Computed values

monoclinic CaTl₂Br₄ (#12); PET-OMAD-S (machine-learned potential); unit cell volume: 463.5 Å³; number of atoms in the cell: 14
rhombohedral SbGaN₂ (#160); PET-MAD-S 1.6 (machine-learned potential) (remark: doubtful: it relaxed to a cell whose proportions differ from the given one's by over 8%); unit cell volume (hexagonal axes): 380.0 Å³; number of formula units Z: 6; volume per atom: 15.83 Å³
zircon-type europium(III) vanadate; AM05; unit-cell volume: 334.1 Å³; number of atoms in the cell: 24; volume per atom: 13.92 Å³
cubic caesium potassium antimonide; r2SCAN; unit cell volume: 646.5 Å³; number of atoms in the cell: 16
antifluorite dimagnesium stannide (#225); vdW-DF3-opt2; cell volume V (12 atoms): 310.0 Å³
tetragonal Cs₃Ge₂Br₇ (#139); r2SCAN+rVV10; cell volume V (Z = 2): 862.8 Å³; volume per atom: 35.95 Å³
BaY2Se4 (Cmcm); r2SCAN+rVV10; volume of the conventional unit cell: 806.7 Å³; number of atoms in the cell: 28
trigonal sodium hexachloromolybdate(III) (#163); r2SCAN+rVV10; unit cell volume (Z = 2): 484.6 Å³
KLiTe2 (P63/mmc); PET-OMAD-S (machine-learned potential); volume of the conventional unit cell (8 atoms): 271.0 Å³
RbMgNpBr6 (P-31c); r2SCAN+U; volume of the conventional unit cell (Z = 2): 688.0 Å³; volume per atom: 38.22 Å³
zinc-blende SiGe; LDA; volume of the conventional unit cell (8 atoms): 164.7 Å³; volume per atom: 20.59 Å³
tetragonal NaAlSnS₄ (#82); r2SCAN; volume of the conventional unit cell (14 atoms): 359.0 Å³